Computed values

## C12H12CuN10O2 (P2_1/c)
HSE06 results
theoretical least direct gap: 4.09 eV

## FeV2O4 (C2/c)
HSE06 results
theoretical least direct gap: 2.31 eV